Q: What does Boltzmann equation in r2SCAN give for monoclinic MgMn$_4$Be$_{10}$As$_{10}$ [C2/m, No. 12] (temperature: 300)?
A: The average frequency-normalised phonon broadening at 300 K at the r2SCAN level is 1.8 %.

Task: estimate the Boltzmann equation in r2SCAN result for cubic BaAgTiSbO$_6$ [F$\bar{4}$3m, No. 216] (temperature: 300).
Answer: average frequency-normalised phonon broadening at 300 K at the r2SCAN level 8.1 %